Calculated properties

Formula; Space group; Case; Method; Remark; Result
CuGaTeSe; Cc; interstitial H; DFT-HSE06; -; "E(1+/1-) - E_VBM 0.69 eV; E_CBM - E(1+/1-) 0.67 eV"
Sr6Cu(CN2)2N3; No. 14; -; DFT-HSE06; -; calculated band gap 2.32 eV
zincblende SiC; -; Ti on the Si site, at the chemical potential limit most favorable to the defect; r2SCAN with HSE06 band edges; -; formation energy with the Fermi level at midgap 2.44 eV
CoNi; No. 187; -; DFT-r2SCAN; -; "normalized volume derivative of the magnetic moment, (V/M)(dM/dV) 0.42; K 227 GPa"
Ba2NbF8; No. 8; -; r2SCAN shifted to the HSE06 gap; -; "real part of the refractive index at 589 nm with the electric field 59° off the a axis 1.59; b-axis refractive index at 589 nm 1.60; refractive index n for 589 nm light polarised at 25° to the c axis 1.61"
BaRh6Ge3Si; P-6m2; -; DFT-r2SCAN; -; "principal component of the electric field gradient at the barium site 0.96 ×10²¹ V/m²; quadrupole asymmetry parameter for barium 0.00; magnitude of the Ba quadrupole coupling constant 5.47 MHz; highest-frequency Ba NQR line 2.74 MHz; principal component of the electric field gradient at the germanium site 8.24 ×10²¹ V/m²; quadrupole asymmetry parameter for germanium 0.04"
LaRhBi2; No. 129; -; r2SCAN+rVV10; metallic, and in good metals electrons carry most of the heat; "K/G 2.07; speed of sound (longitudinal) 3.33 km s⁻¹; shear sound velocity 1.81 km s⁻¹; average elastic wave velocity v_m 2.02 km s⁻¹; T_Debye 201 K; κ_L,min 0.43 W m⁻¹ K⁻¹"
As2Se3; C2/m; electrons; HSE06+SOC; -; "absolute Seebeck coefficient S(T = 300 K) at doping level N = 1e+18 cm⁻³ -417 μV/K; absolute Seebeck coefficient S(T = 300 K) at doping level N = 1e+19 cm⁻³ -221 μV/K; absolute Seebeck coefficient S(T = 300 K) at doping level N = 1e+20 cm⁻³ -61 μV/K; absolute Seebeck coefficient S(T = 300 K) at doping level N = 1e+21 cm⁻³ -33 μV/K"
Ta2O5; No. 2; -; r2SCAN+D3(BJ); doubtful; direction-averaged hole mass m_h (harmonic mean) 3.030 m_0
Ca4Al3Sn; No. 25; -; DFT-r2SCAN; -; "real part ε_1 of the complex permittivity for 633 nm light -3.4; absorptive part ε_2 of the complex permittivity for 633 nm light 17"
SiGe; No. 58; -; PET-OMAD-S (machine-learned potential); -; cell volume per atom 21.2 A^3/atom
Pb3Sn3S4Se2; P3m1; -3% uniaxial strain along [11-20], other dimensions held; MACE-MPA-0 (machine-learned potential); -; "strain energy per atom 6.073 meV/atom; uniaxial normal stress (compression negative) -2.462 GPa"